{"compound": "M-type gadolinium tantalate", "system": "calculated at 600 K", "method": "DFT-r2SCAN", "50% thermal conductivity accumulation frequency [cm-1]": 69, "90% thermal conductivity accumulation frequency [cm-1]": 379}